Compound & Space group & System & Method & Remark & Result \\
\hline
orthorhombic antiperovskite Sr$_{3}$SiO(010) contacted by hexagonal WN(0001) & - & - & r2SCAN+rVV10 with HSE06 band edges & this method failed a lab check: a barrier's change between two metals on one substrate & n-type SBH 0.926 eV; p-type SBH -0.243 eV \\
Sr2V2O7 & P-1 & (100) surface, ending in O over O and O & r²SCAN & - & shift of the outer O atoms toward the vacuum, relative to the slab midplane -0.12 Å \\